First-principles data

Calculations on NiPdZn2 (P4/mmm) with r²SCAN yield a shear modulus μ of 64.0 GPa, a Young's modulus of 170 GPa, a Poisson coefficient of 0.33, a density ρ of 9.57 g/cc, an inverse volume compressibility of 164 GPa and a universal anisotropy index A^U of 1.6.
Calculations on YAlSe3 (Cmc21) with r2SCAN+rVV10 shifted to the HSE06 gap yield a calculated absorption onset relative to the band gap of 0.27 eV, a threshold energy for direct absorption of 10 per micrometer of 3.42 eV, a direct optical absorption coefficient α at λ = 589 nm of 0.00 per μm and a theoretical maximum power conversion efficiency of a 0.5 μm thick solar cell from direct absorption of 5.4 %.
With r²SCAN, we obtain for the Mössbauer signal from 119Sn nuclei in RhPd2PtSn2 (No. 26) a site-averaged isomer shift δIS (CaSnO3 or SnO2 reference) of 1.44 mm/s.
With r2SCAN+rVV10, we obtain for SrGe2Br6 (No. 12) an electron effective mass m* of 0.62 m_0.